When As1 Mn2 Pt9 [P4/mmm] is calculated with r²SCAN, the principal EFG component V_zz at the Mn site is 0.01 ×10²¹ V/m², the principal EFG component V_zz at the As site is 1.97 ×10²¹ V/m², the electric field gradient asymmetry η at the arsenic nucleus is 0.00, the absolute value of the nuclear quadrupole coupling constant of arsenic is 14.9 MHz and the maximum arsenic nuclear quadrupole resonance (NQR) frequency is 7.43 MHz.
We ran r²SCAN on wurtzstannite Cu2HgGeS4 and found that its principal EFG component V_zz at the Cu site is 1.25 ×10²¹ V/m², its electric field gradient asymmetry η at the copper nucleus is 0.85, its absolute value of the nuclear quadrupole coupling constant of copper is 6.65 MHz, its maximum copper nuclear quadrupole resonance (NQR) frequency is 3.71 MHz and its principal EFG component V_zz at the Ge site is 0.56 ×10²¹ V/m².
We ran r²SCAN on La3Al5O12 garnet and found that its principal EFG component V_zz at the La site is -17.1 ×10²¹ V/m², its electric field gradient asymmetry η at the lanthanum nucleus is 0.20, its absolute value of the nuclear quadrupole coupling constant of lanthanum is 85.4 MHz, its maximum lanthanum nuclear quadrupole resonance (NQR) frequency is 18.2 MHz, its principal EFG component V_zz at the O site is 4.15 ×10²¹ V/m² and its electric field gradient asymmetry η at the oxygen nucleus is 0.67.
When CoAu3Al6 [P3m1] is calculated with r²SCAN, the principal EFG component V_zz at the Co site is 3.37 ×10²¹ V/m², the electric field gradient asymmetry η at the cobalt nucleus is 0.00, the absolute value of the nuclear quadrupole coupling constant of cobalt is 34.2 MHz and the maximum cobalt nuclear quadrupole resonance (NQR) frequency is 7.33 MHz.
When Be2 Cs2 O3 [P21/c] is calculated with r²SCAN, the principal EFG component V_zz at the Cs site is -7.47 ×10²¹ V/m², the electric field gradient asymmetry η at the cesium nucleus is 0.47, the absolute value of the nuclear quadrupole coupling constant of cesium is 0.619 MHz, the maximum cesium nuclear quadrupole resonance (NQR) frequency is 0.130 MHz, the principal EFG component V_zz at the Be site is 1.21 ×10²¹ V/m² and the electric field gradient asymmetry η at the beryllium nucleus is 0.19.
We ran r2SCAN+rVV10 on Ba4 Sb1 Se2 [I41/amd] and found that its principal EFG component V_zz at the Ba site is -2.08 ×10²¹ V/m², its electric field gradient asymmetry η at the barium nucleus is 0.75, its absolute value of the nuclear quadrupole coupling constant of barium is 11.9 MHz, its maximum barium nuclear quadrupole resonance (NQR) frequency is 6.47 MHz, its principal EFG component V_zz at the Sb site is 2.18 ×10²¹ V/m² and its electric field gradient asymmetry η at the antimony nucleus is 0.00.
When Y6TeS12 [R-3] is calculated with r²SCAN, the principal EFG component V_zz at the Y site is -7.17 ×10²¹ V/m², the electric field gradient asymmetry η at the yttrium nucleus is 0.47, the principal EFG component V_zz at the Te site is -2.52 ×10²¹ V/m² and the electric field gradient asymmetry η at the tellurium nucleus is 0.00.
We ran r²SCAN on Hf2 In1 Ru3 [P4/mmm] and found that its principal EFG component V_zz at the Hf site is 3.50 ×10²¹ V/m², its electric field gradient asymmetry η at the hafnium nucleus is 0.00, its absolute value of the nuclear quadrupole coupling constant of hafnium is 285 MHz, its maximum hafnium nuclear quadrupole resonance (NQR) frequency is 61.2 MHz, its principal EFG component V_zz at the In site is -4.08 ×10²¹ V/m² and its electric field gradient asymmetry η at the indium nucleus is 0.00.
When La1 Mg1 Ru1 [Cmce] is calculated with r²SCAN, the principal EFG component V_zz at the La site is 26.8 ×10²¹ V/m², the electric field gradient asymmetry η at the lanthanum nucleus is 0.59, the absolute value of the nuclear quadrupole coupling constant of lanthanum is 133 MHz, the maximum lanthanum nuclear quadrupole resonance (NQR) frequency is 27.5 MHz, the principal EFG component V_zz at the Mg site is -2.95 ×10²¹ V/m² and the electric field gradient asymmetry η at the magnesium nucleus is 0.47.
When ZnSc4N3 [P63/mmc] is calculated with r²SCAN, the principal EFG component V_zz at the Zn site is -10.9 ×10²¹ V/m², the electric field gradient asymmetry η at the zinc nucleus is 0.00, the absolute value of the nuclear quadrupole coupling constant of zinc is 32.2 MHz and the maximum zinc nuclear quadrupole resonance (NQR) frequency is 9.65 MHz.
We ran r²SCAN on VW2MoCr [P21/m] and found that its principal EFG component V_zz at the V site is 0.39 ×10²¹ V/m², its electric field gradient asymmetry η at the vanadium nucleus is 0.94, its absolute value of the nuclear quadrupole coupling constant of vanadium is 0.491 MHz, its maximum vanadium nuclear quadrupole resonance (NQR) frequency is 0.095 MHz, its principal EFG component V_zz at the Mo site is -1.66 ×10²¹ V/m² and its electric field gradient asymmetry η at the molybdenum nucleus is 0.49.
When Ga2 La1 Pt2 [P4/nmm] is calculated with r²SCAN, the principal EFG component V_zz at the La site is 4.61 ×10²¹ V/m², the electric field gradient asymmetry η at the lanthanum nucleus is 0.00, the absolute value of the nuclear quadrupole coupling constant of lanthanum is 22.9 MHz and the maximum lanthanum nuclear quadrupole resonance (NQR) frequency is 4.92 MHz.